[DFT (r2SCAN)] MgZn3Se4 in P-43m, #215: electron Frohlich coupling = 0.467, electron polaron binding = 15 meV, electron polaron mass = 0.16 m_e, hole Frohlich coupling = 1.07, hole polaron binding = 35 meV, hole polaron mass = 1.0 m_e